Q: What does r2SCAN+rVV10 give for trigonal Ta3Mo18Tc4S47 (P3) (remark: the magnetic order is undecided)?
A: The magnetic moment is 0.04 Bohr magnetons per atom.

Q: What does r²SCAN give for orthorhombic SrAgAu2Ge (Imm2)?
A: The electric field gradient Vzz at Ge is 2.85 ×10²¹ V/m², the η of the EFG at Ge is 0.44, the absolute value of eQV_zz/h at the germanium nucleus is 13.5 MHz and the highest NQR transition frequency for Ge is 2.22 MHz.

Q: What does r2SCAN+rVV10 give for KGeICl2 (P21/m)?
A: The splitting of the top two valence bands is 0.02 eV.

Task: estimate the r²SCAN result for Zr5TiIr6 (C2/m).
Answer: interband contribution to ε2 at 0.5 eV 56, interband contribution to ε2 at 0.75 eV 44, interband contribution to ε2 at 1 eV 29, interband contribution to ε2 at 1.25 eV 25, interband contribution to ε2 at 1.5 eV 24 and interband contribution to ε2 at 2 eV 23

Task: estimate the SevenNet-0 (machine-learned potential) result for monoclinic Zn2Zr3O8 (C2/m).
Answer: lowest q = 0 optical phonon frequency ν_opt (minus sign if imaginary) 79.36 cm⁻¹

Task: estimate the r²SCAN result for MgCu2-type CeNi2.
Answer: B0 134 GPa

Task: estimate the PBEsol result for TaRh2Al3 (P4/mmm).
Answer: calculated band-gap energy 0.00 eV

Q: What does anisotropic Eliashberg theory in r2SCAN give for hexagonal Nb2In2N (P6_3/mmc) (spin-orbit: if heavy)?
A: The anisotropic Eliashberg Tc (r2SCAN, with any spin-orbit correction) is 11.7 K.